{"compound": "ZnSnPSb", "space_group": "#9", "method": "rMS-RPBEl", "conventional cell volume (16 atoms) [Å³]": 434.4}
{"compound": "BaZnS₂", "space_group": "#62", "method": "r2SCAN+rVV10", "conventional cell volume [Å³]": 390.9, "number of atoms in the cell": 16, "volume per atom [Å³]": 24.43}
{"compound": "Ag₃Pd₃Se₈", "space_group": "#166", "method": "r²SCAN", "conventional cell volume (hexagonal axes) [Å³]": 950.9, "number of formula units Z": 3}
{"compound": "KCuPdF₆", "space_group": "#47", "method": "r²SCAN", "conventional cell volume (Z = 1) [Å³]": 128.5}
{"compound": "HfZrCl₈", "space_group": "#3", "method": "MACE-MPA-0+D3(BJ) (machine-learned potential)", "conventional cell volume [Å³]": 280.9, "number of formula units Z": 1}
{"compound": "TiCo7", "space_group": "Fm-3m", "method": "r²SCAN", "conventional cell volume [Å³]": 362.2, "number of atoms in the cell": 32}
{"compound": "TiMoS", "space_group": "P4/nmm", "method": "r2SCAN+D4", "conventional cell volume (Z = 2) [Å³]": 96.18}
{"compound": "RaPbDyTaO₆", "space_group": "#14", "method": "r²SCAN", "conventional cell volume (40 atoms) [Å³]": 615.6}
{"compound": "Fr₂NaTbI₆", "space_group": "#225", "method": "r2SCAN+rVV10", "conventional cell volume [Å³]": 1792, "number of formula units Z": 4}
{"compound": "SmRh₃Si₂", "space_group": "#191", "method": "r²SCAN", "conventional cell volume [Å³]": 96.60, "number of formula units Z": 1}
{"compound": "Hf₂PtS₃Se₃", "space_group": "#8", "method": "HSE06+D3", "conventional cell volume [Å³]": 405.4, "number of formula units Z": 2}
{"compound": "VPd₂Ag", "space_group": "#123", "method": "GGA-PBEsol", "conventional cell volume (Z = 1) [Å³]": 58.38}
{"compound": "Mn₂Ti₂F₁₅", "space_group": "#4", "method": "r2SCAN+U+rVV10", "conventional cell volume (Z = 2) [Å³]": 564.7}
{"compound": "Pb₂ZrTiO₆", "space_group": "#123", "method": "r2SCAN+rVV10", "conventional cell volume (10 atoms) [Å³]": 132.7}
{"compound": "Ti₃GeO₈", "space_group": "#47", "method": "vdW-DF-cx", "conventional cell volume [Å³]": 123.3, "number of atoms in the cell": 12}
{"compound": "Tl2HfCl4IBr", "space_group": "Cm", "method": "r²SCAN", "conventional cell volume [Å³]": 569.7, "number of atoms in the cell": 18}